Simulation summary

We ran r²SCAN on Na<sub>3</sub>RhH<sub>4</sub> (Immm, no. 71) and found that its total magnetic moment per formula unit is 0.00 μB.
We ran r2SCAN-L on FeIr<sub>7</sub> (Fm-3m, no. 225) and found that its total magnetic moment per formula unit is 0.00 μB.